Compound	Space group	Theory	Result
hexagonal Y₃Mg₃PdSi₂	P6̄2m, #189	r2SCAN meta-GGA	EFG tensor eigenvalue V_zz for Pd 6.43 ×10²¹ V/m²; Pd quadrupolar asymmetry parameter η_Q 0.00; Pd quadrupolar coupling magnitude 103 MHz; frequency of the uppermost Pd NQR line 30.8 MHz; EFG tensor eigenvalue V_zz for Si -1.74 ×10²¹ V/m²; Si quadrupolar asymmetry parameter η_Q 0.00
tetragonal Zr₆CON	P4₂nm, #102	r2SCAN meta-GGA	EFG tensor eigenvalue V_zz for C 0.58 ×10²¹ V/m²; C quadrupolar asymmetry parameter η_Q 0.53; EFG tensor eigenvalue V_zz for O 0.41 ×10²¹ V/m²; O quadrupolar asymmetry parameter η_Q 0.36; O quadrupolar coupling magnitude 0.251 MHz; frequency of the uppermost O NQR line 0.073 MHz
monoclinic Cs₃Nb₂AsSe₁₁	Cc, #9	r2SCAN+rVV10	EFG tensor eigenvalue V_zz for As -17.4 ×10²¹ V/m²; As quadrupolar asymmetry parameter η_Q 0.58; As quadrupolar coupling magnitude 131 MHz; frequency of the uppermost As NQR line 69.0 MHz
ZrTa5Ru6	P2/m	r2SCAN meta-GGA	EFG tensor eigenvalue V_zz for Zr 1.85 ×10²¹ V/m²; Zr quadrupolar asymmetry parameter η_Q 0.72; Zr quadrupolar coupling magnitude 7.89 MHz; frequency of the uppermost Zr NQR line 2.18 MHz
orthorhombic YGe₃	Cmcm, #63	r2SCAN meta-GGA	EFG tensor eigenvalue V_zz for Y -2.55 ×10²¹ V/m²; Y quadrupolar asymmetry parameter η_Q 0.09
orthorhombic LaY₂Mg₃Ir₂Pt	Amm2, #38	r2SCAN meta-GGA	EFG tensor eigenvalue V_zz for Y 3.16 ×10²¹ V/m²; Y quadrupolar asymmetry parameter η_Q 0.86
monoclinic Nb₂PdPt₆	C2/m, #12	r2SCAN meta-GGA	EFG tensor eigenvalue V_zz for Nb -1.93 ×10²¹ V/m²; Nb quadrupolar asymmetry parameter η_Q 0.83; Nb quadrupolar coupling magnitude 14.9 MHz; frequency of the uppermost Nb NQR line 2.34 MHz; EFG tensor eigenvalue V_zz for Pd -7.54 ×10²¹ V/m²; Pd quadrupolar asymmetry parameter η_Q 0.36
tetragonal Ba₂Pt₄SnBi₃	P4̄m2, #115	r2SCAN+rVV10	EFG tensor eigenvalue V_zz for Ba 1.20 ×10²¹ V/m²; Ba quadrupolar asymmetry parameter η_Q 0.74; Ba quadrupolar coupling magnitude 6.85 MHz; frequency of the uppermost Ba NQR line 3.72 MHz; EFG tensor eigenvalue V_zz for Sn -11.1 ×10²¹ V/m²; Sn quadrupolar asymmetry parameter η_Q 0.00